{"compound": "CaY2Al", "space_group": "Immm, orthorhombic", "method": "r²SCAN", "energy above the hull (EAH) [meV/atom]": 113, "energy of cohesion [eV/atom]": 3.62, "DOS at E_F [per eV per atom]": 0.57, "band value of the electronic specific heat coefficient [mJ/(mol K²)]": 5.40, "theoretical density [g cm⁻³]": 3.40}